{"compound": "AuBr2ClKRb3", "space_group": "Pm", "method": "DFT-r2SCAN", "average distance d_avg from Rb to the 6 nearest atoms [Å]": 3.412, "average distance d_avg from K to the 6 nearest atoms [Å]": 3.338}